| Crystal | Space group | Theory | Result |
|---|---|---|---|
| AgCNO | P21/m | rVV10 | unit cell volume (8 atoms) 120.4 Å³ |
| Ca2Pd3Si | R-3m | optB88-vdW | unit-cell volume (hexagonal axes) 333.3 Å³; number of atoms in the cell 18; volume per atom 18.51 Å³ |